Bi4Cu3V2O14 (P-1) by r²SCAN -> mean field temperature 64 K, Curie Weiss temperature -42 K, magnon bandwidth 43 meV, fastest magnon speed 11 km/s
SnAg2S2Te (#44) by r²SCAN -> lowest optical phonon at the zone centre (negative if imaginary) 27.93 cm⁻¹
K2Cu5(OH)4Cl8·2H2O (#7) by r²SCAN -> elastic constant (C44) 9.1 GPa, elastic constant (C55) 10.7 GPa, elastic constant (C66) 9.2 GPa, elastic constant (C15) -0.5 GPa, elastic constant (C25) 0.5 GPa, elastic constant (C35) 0.0 GPa
europium copper phosphide EuCu6P2 (#123) by r²SCAN -> wavelength (dip in reflectance) 420 nm, reflectance (dip in reflectance) 37 %
lithium thallium silver sulfide LiTl2AgS4 (#82) by r2SCAN+rVV10 -> electrons per atom (filled shells, Tl 6s) 1.2, band centre from the valence band top (filled shells, Tl 6s) -6.64 eV, electrons per atom (filled shells, Tl 6p) 1.5, electrons per atom (filled shells, Ag 4d) 9.8, band centre from the valence band top (filled shells, Ag 4d) -2.76 eV, electrons per atom (filled shells, S 3p) 4.7
intermetallic Ru4Rh3 (#176) by HSE06 (remark: doubtful: it includes the strain energy of another functional's geometry) -> energy of formation 0.02 eV per atom
film of TaSe3 (10-1) [P21/m] on PdSe (100) [P42/mbc] by r2SCAN+rVV10 (remark: this method failed a lab check: work of separation) -> work of separation 0.60 J/m²
Ce3(BO3)S3 (P-1) by r²SCAN -> nearest neighbours (B–O) 1.37 Å, nearest neighbours (Ce–O) 2.37 Å, nearest neighbours (Ce–S) 2.86 Å
Zr6Co2Al (Immm) by r²SCAN -> net moment 0.00 μB per atom
sodium barium iridium hydride NaBaIrH6 (#216) by r²SCAN -> bulk over shear modulus 2.35, longitudinal sound speed 3.37 km/s, transverse sound speed 1.75 km/s, mean sound speed 1.96 km/s, Debye temperature 248 K, minimum lattice thermal conductivity 0.69 W/(m K)
ZrHfS2Se2 (#6), freestanding sheet, 1 layer by optB88-vdW (remark: doubtful) -> surface ionization energy 6.18 eV
lanthanum rhodium selenide La3RhSe2 (#139), (110) slab, 12.1 Å film by r²SCAN -> density of states within about 0.2 eV of the Fermi level 0.565 states/eV per atom
tetragonal CsPb2Cl5 (I4/mcm) by r2SCAN+rVV10 -> mean on site force constant (Cs) 32 N/m, mean on site force constant (Pb) 64 N/m, mean on site force constant (Cl) 45 N/m
PbAl2ZrO6 (P-3m1) by r²SCAN -> hole mass (harmonic mean over directions) 1.517 m_e
zirconium germanide Zr2Ge (#189) by r²SCAN -> computed band gap 0.00 eV
Cr2MnSiSe6 (#146), -1% biaxial strain in the (0001) plane by MACE-MPA-0 (machine-learned potential) -> volume 20.2 Å³ per atom
chalcopyrite AlCuS2, -1% biaxial strain in the (001) plane by r²SCAN -> hole mass (harmonic mean over directions) 0.869 m_e, energy relative to the unstrained cell 1.248 meV/atom, mean in-plane stress, positive in tension -1.023 GPa [observed: unstrained AlCuS2 (I-42d): hole mass = 1.1 m_e (single crystal, heavy holes, topmost valence band V1, from exciton translation mass 1.0-1.3, exciton reflectivity analysis)]
intermetallic ZrFe4Al (#216) by r²SCAN -> density 6.96 g/cm³
S0.58Si0.42 glass by r2SCAN+rVV10 (remark: a learned potential made the glass; this method failed its lab check; its conductivities tend to be low) -> Allen-Feldman thermal conductivity (100 K) 0.189 W/(m K), Allen-Feldman thermal conductivity (150 K) 0.226 W/(m K), Allen-Feldman thermal conductivity (200 K) 0.248 W/(m K), Allen-Feldman thermal conductivity (250 K) 0.263 W/(m K), Allen-Feldman thermal conductivity (400 K) 0.284 W/(m K), Allen-Feldman thermal conductivity (500 K) 0.290 W/(m K)
palladium platinum germanide Pd3PtGe2 (#15), (001) slab, 3.8 Å film by BLYP -> density of states within about 0.2 eV of the Fermi level 0.416 states/eV per atom
silver tantalum oxide AgTaO3 (#167), electron carriers by HSE06 + SOC -> highest power factor over relaxation time (300 K) 30 ×10¹⁰ W/(m K² s), highest power factor over relaxation time (600 K) 71 ×10¹⁰ W/(m K² s), highest power factor over relaxation time (900 K) 110 ×10¹⁰ W/(m K² s)
intermetallic MnFe3Co4 (#229) by r²SCAN -> electrons per atom (filled shells, Mn 3d) 5.8, band centre from the Fermi level (filled shells, Mn 3d) -2.28 eV, electrons per atom (filled shells, Fe 3d) 6.6, band centre from the Fermi level (filled shells, Fe 3d) -3.25 eV, electrons per atom (filled shells, Co 3d) 7.8, band centre from the Fermi level (filled shells, Co 3d) -2.52 eV
TiLuO3 perovskite, at 600 K by r2SCAN+U -> cubic forces at classical thermal displacements percent of harmonic 20, four phonon percent of heat carrying phonons scattering 16, tunnelling percent of conductivity 29
Ca3Ta2O8 (C2/c) by r²SCAN -> electron mass (at 6° from [10−1]) 3.8 m_e, electron mass (along b) 6.1 m_e, electron mass (along [101]) 7.7 m_e
MgAs4 (P41212), Si on As's site, site 8b at 0.07 0.68 0.8 by r2SCAN with HSE06 band edges -> transition level above valence band (+1/0) 0.20 eV, transition level below conduction band (+1/0) 1.27 eV, transition level above valence band (0/-1) 0.35 eV, transition level below conduction band (0/-1) 1.12 eV
gallium vanadium oxide GaVO4 (#82) by HSE06 -> lowest optical phonon at the zone centre (negative if imaginary) 59.63 cm⁻¹
osmium palladium arsenide OsPdAs (#216) by optB88-vdW -> lowest optical phonon at the zone centre (negative if imaginary) 178.5 cm⁻¹
scandium rhodium titanium telluride Sc3Rh4TiTe4 (#215), double counting: fixed, bands: r2scan, kelvin: 600 by r2SCAN+DMFT at 600 K with a fixed double counting -> magnetic ions' share of the states at the poorer edge of the gap by DMFT, taken as 0 if there is no gap or a wide band sets it 0.00 %
AgBSe2 (#122) by r2SCAN+rVV10 -> net moment 0.00 μB per atom
intermetallic Pu2Ir3Al (#166) by r²SCAN -> sizes of spin moments (with spin-orbit coupling, Pu) 4.20 μB
BaMgAg2Nb2O8 (P-3) by MACE-MPA-0 (machine-learned potential) (remark: without LO-TO splitting) -> top optical phonon 781 cm⁻¹
cesium gallium bromide Cs4GaBr7 (#5) by HSE06 -> computed least direct gap 3.74 eV, computed band gap with spin-orbit coupling 3.65 eV